Simulation summary

Crystal	Space group	Functional	Remark	Peak forward tunnelling current [log₁₀ of A/cm²]
magnesium zinc sulfide (MgZnS2)	P-4m2	Kwant, on bands from HSE06 with spin-orbit coupling	or less	-6